We ran r2SCAN+rVV10 on the tetragonal InGaP2(001) [zincblende (100)]/tetragonal CdSnP2(100) heterojunction, coincidence cell 4 (remark: not checked against measurements) and found that its barrier height for holes going from the film to the substrate is -0.03 eV and its barrier height for electrons going from the substrate to the film is 0.52 eV.
We ran r2SCAN+rVV10 shifted to the HSE06 gap on CsTl2AsCl6 (space group R-3) and found that its direct optical absorption onset E_onset at 1 μm⁻¹ is 4.41 eV, its calculated offset of the absorption onset above the band gap is 0.18 eV, its direct optical absorption onset E_onset at 10 μm⁻¹ is 4.44 eV, its direct-transition absorption coefficient α(589 nm) is 0.00 per μm and its photovoltaic efficiency limit of a 0.5 μm film from direct optical transitions is 0.0 %.
When MnGeO3 (space group R32) is calculated with PBEsol+DMFT (remark: not the ground state), the maximum PM-phase persistent d-shell moment is 4.833 μ_B and the maximum instantaneous local moment of a d shell is 4.850 μ_B.
When Tl3Cu3Ta2S8 (space group C2) is calculated with HSE06, the calculated VBM–CBM gap is 2.62 eV.
When amorphous Fe72B15W13 is calculated with r2SCAN (remark: a learned potential made the glass), the mass density is 9.52 g/cm³.
When InAl3P4 (space group P-43m) is calculated with r2SCAN, the Raman shift of the strongest line is 351 cm⁻¹, the percent of the area under the Raman spectrum due to the strongest band is 48, the Raman efficiency dS/dΩ of the most intense line is 770 ×10⁻⁹ per cm per sr, the differential Raman cross section per unit volume summed over all lines is 1600 ×10⁻⁹ per cm per sr and the isotropic average of the electronic dielectric tensor is 7.85.
When Y6As3P2Te (space group C2/m) is calculated with r2SCAN, the real part ε_1 of the complex permittivity for 633 nm light is 11 and the ε_2 at 633 nm is 7.4.
When Rb2NiRhF6 (space group I4/mmm) is calculated with r2SCAN+U, the VB1–VB2 splitting in the spin channel of the VBM is 0.36 eV.
When La4Pd2ThTe8 (space group P21) is calculated with r2SCAN+rVV10, the magnetic moment is 0.00 Bohr magnetons per atom.
When Tl4Ac3ScS8 (space group R-3m) is calculated with r2SCAN+rVV10, the shortest Sc–S distance is 2.69 angstrom, the shortest Ac–S distance is 2.94 angstrom and the shortest Tl–S distance is 3.21 angstrom.
We ran r2SCAN on Ag2InGaO4 (space group R-3m) (2 + 2 superlattice) and found that its κ_l,avg (300 K) is 11.80 W m⁻¹ K⁻¹, its κ_ph(300 K) perpendicular to the c axis is 10.66 W m⁻¹ K⁻¹, its lattice thermal conductivity κ_L along c at room temperature is 14.09 W m⁻¹ K⁻¹ and its directionally averaged lattice thermal conductivity at room temperature without isotope scattering is 11.88 W m⁻¹ K⁻¹.
We ran r2SCAN+rVV10 on amorphous zinc tin magnesium oxide (Zn0.4Sn0.39Mg0.21O1.39) (remark: a learned potential made the glass) and found that its isochoric specific heat capacity from harmonic phonons at 500 K is 0.539 J/g·K and its isochoric specific heat capacity from harmonic phonons at 600 K is 0.556 J/g·K.
When aluminum at the gallium position in amorphous Ga2O3 (averaged over sites) is calculated with HSE06 (remark: this method failed its lab check; a learned potential made the glass; the carrier often lies away from the defect), the (+1/0) CTL above the VBM is 0.61 eV and the donor ionization energy (+1/0) is 3.14 eV.
We ran HSE06 on Zn2SiO5 (space group Imm2) (temperature: 300) and found that its highest principal lattice thermal conductivity at room temperature from the Peierls–Boltzmann equation with the HSE06 hybrid functional is 10.00 W m⁻¹ K⁻¹, its average lattice thermal conductivity without isotope scattering at room temperature from the Boltzmann transport equation using HSE06 is 9.50 W m⁻¹ K⁻¹, its four-phonon scattering rate normalized to the total rate for heat-carrying phonons at room temperature (BTE at the HSE06 level) is 12.8 %, its phonon MFP at 50% of cumulative κ_L at room temperature from the HSE06 Boltzmann transport equation is 110.1 nm, its BTE-calculated a-axis lattice thermal conductivity κ_L at room temperature at the HSE06 level is 9.69 W m⁻¹ K⁻¹ and its κ_L along b at room temperature (BTE, HSE06) is 8.42 W m⁻¹ K⁻¹.
We ran r2SCAN on ordered Hf0.5Ti0.5NiCuAl (space group P-4m2) and found that its reflectance dip wavelength is 620 nm and its dip reflectivity R_dip is 40 %.
When CeVO4F (space group C2/m) is calculated with r2SCAN, the energy above the hull (EAH) is 0.0 meV/atom, the crystal binding energy relative to isolated atoms is 6.16 eV atom⁻¹ and the ρ is 4.19 g/cm³.
When Os2Ge3 (space group Pbcn) is calculated with r2SCAN shifted to the HSE06 gap, the n (E ∥ a, λ = 589 nm) is 6.20, the refractive index for 589 nm light polarised parallel to the b-axis is 6.32 and the refractive index n_c at 589 nm is 5.69.
When lanthanum at the strontium position (12-fold site) in Sr3Pt4Ge2 (space group C2/m) (1 out of 9) is calculated with PET-OMat-S (machine-learned potential), the substitution energy E_sub is -0.63 eV.
When RbTlPdBr4 (space group Pmmm) is calculated with r2SCAN + SOC, the magnitude of the valence-band spin splitting is 0.00 meV, the spin-splitting parameter α of the valence band is 0.00 eV Å, the conduction-band spin splitting is 0.00 meV and the conduction-band spin-splitting coefficient α is 0.00 eV Å.
We ran r2SCAN on Fe3NiSi (space group P213) and found that its main component V_zz of the EFG tensor at Fe is 3.19 ×10²¹ V/m², its η_Q(Fe) is 0.38, its main component V_zz of the EFG tensor at Ni is -2.11 ×10²¹ V/m², its η_Q(Ni) is 0.00, its magnitude of C_Q(Ni) is 8.26 MHz and its frequency of the uppermost Ni NQR line is 4.13 MHz.
We ran r2SCAN on Sr4PdAg3 (space group Pmm2) and found that its width of the photon-energy range with hyperbolic dispersion is 0.00 eV and its average interband dielectric loss factor ε″ over the 800–2500 nm band is 20.
When CaLu2ZrS6 (space group C2/c) is calculated with r2SCAN+rVV10, the magnetic moment is 0.00 Bohr magnetons per atom.
When ordered Ba0.5Ca0.5Te (space group R-3m) (temp. 300 K) is calculated with r2SCAN+rVV10, the lattice thermal conductivity along the a axis is 4.3 W m⁻¹ K⁻¹, the lattice thermal conductivity κ_l in the b direction is 4.3 W m⁻¹ K⁻¹ and the lattice thermal conductivity along the c axis is 5.2 W m⁻¹ K⁻¹.
We ran r2SCAN+rVV10 on amorphous tin zinc zirconium oxide (Sn0.47Zn0.3Zr0.23O1.7) (remark: a learned potential made the glass) and found that its mean Born charge of O is -2.21 e, its mean Born charge of Sn is 4.12 e, its mean Born charge of Zn is 2.26 e and its mean Born charge of Zr is 5.00 e.
When Ta2WTe4Se2 (space group P3m1) is calculated with r2SCAN+rVV10, the unsigned on-site spin magnetic moment (Ta, w/ SOC) is 0.24 μ_B.
When a neutral vacancy on the germanium sublattice in La4Ge3 (space group I-43d) (28-atom supercell) is calculated with M11-L (remark: doubtful), the density of states N(E) averaged over approximately E_F ± 0.4 eV is 0.772 states/eV per atom.
When AlGeO2N (space group Cc) is calculated with r2SCAN, the shear modulus is 119 GPa and the Young's modulus is 299 GPa.
We ran r2SCAN on Sc3Ir2In3 (space group P-62m) and found that its shear modulus is 49.4 GPa, its Young's modulus is 129 GPa, its Poisson's ratio is 0.31, its ρ is 9.09 g/cm³, its bulk modulus of elasticity is 110 GPa and its universal anisotropy index (5G_V/G_R + K_V/K_R − 6) is 0.08.
We ran HSE06 on UOsGa5 (space group P4/mmm) and found that its density of states N(E) averaged over approximately E_F ± 0.4 eV is 0.422 states/eV per atom and its highest spin magnetic moment among all atomic sites is 2.119 μ_B.
We ran r2SCAN on RbPbCuF6 (space group Imma) and found that its cell volume per atom is 16.6 Å³/atom.
We ran r2SCAN on KSnPS4 (space group P21/c) (remark: without LO-TO splitting) and found that its top zone-centre optical mode is 580 cm⁻¹.
We ran r2SCAN+rVV10 on Fe(BC4N4)2·2H2O (space group I-42d) and found that its main component V_zz of the EFG tensor at O is -13.7 ×10²¹ V/m², its η_Q(O) is 0.60, its magnitude of C_Q(O) is 8.51 MHz, its frequency of the uppermost O NQR line is 2.40 MHz, its main component V_zz of the EFG tensor at H is 3.29 ×10²¹ V/m² and its η_Q(H) is 0.15.